{"formula": "NbAu", "sg": "P4/mmm", "xc": "r²SCAN", "volume of the unit cell (Z = 1) [Å³]": 34.83}